DFT results

[LDA] Sc2O2Se in I-4m2: conventional cell volume (10 atoms) = 154.1 Å³
[PBEsol] Zr2N in I4_1/amd: volume of the conventional unit cell = 192.0 Å³, number of atoms in the cell = 12, volume per atom = 16.00 Å³
[rev-vdW-DF2] trigonal Se in P3221: unit cell volume (3 atoms) = 76.82 Å³, volume per atom = 25.61 Å³
[PBE] Gd (gadolinium metal) in P6/mmm: unit-cell volume (3 atoms) = 99.03 Å³